Calculated properties

BEEF-vdW gives Mg$_2$SiGe$_2$ (space group No. 8) a cell volume V of 433.2 Å³ and a number of atoms in the cell of 20.
r2SCAN gives Li$_2$NiZnSb$_2$ (space group No. 216) a cell volume V of 1767 Å³, a number of atoms in the cell of 96 and a volume per atom of 18.41 Å³.
vdW-DF-cx predicts that aluminium nitride (space group No. 216) has a cell volume V (8 atoms) of 85.01 Å³.
r2SCAN gives silicon monotelluride (space group No. 160) a cell volume V (hexagonal axes, Z = 3) of 152.0 Å³.
r2SCAN gives Zr$_3$TiSb$_4$ (space group No. 156) a cell volume V of 193.2 Å³, a number of formula units Z of 1 and a volume per atom of 24.15 Å³.
r2SCAN gives V$_6$FePt (space group No. 200) a cell volume V (8 atoms) of 105.3 Å³ and a volume per atom of 13.16 Å³.
PET-OMat-S (machine-learned potential) predicts that Pb$_3$SeTe$_2$ (space group No. 15) has a cell volume V (24 atoms) of 805.8 Å³.
optPBE-vdW predicts that magnesite (magnesium carbonate) (space group No. 167) has a cell volume V (hexagonal axes, 30 atoms) of 286.5 Å³.
r2SCAN predicts that ordered In$_{0.5}$Al$_{0.5}$N (space group No. 8) has a cell volume V of 205.1 Å³, a number of atoms in the cell of 16 and a volume per atom of 12.82 Å³.
EAM (force field) predicts that magnesium metal (space group No. 63) has a cell volume V (4 atoms) of 92.37 Å³.
r2SCAN gives MgGe(BO$_3$)$_2$ (space group No. 148) a cell volume V (hexagonal axes) of 261.0 Å³, a number of atoms in the cell of 30 and a volume per atom of 8.700 Å³.
LDA gives InScN2 (space group P-4m2) a cell volume V of 58.28 Å³ and a number of atoms in the cell of 4.